DFT results

Within r²SCAN, Sc2SeSF2 (space group P4mm) (1 + 1 superlattice) is found to have an electron band mass of 0.50 mₑ.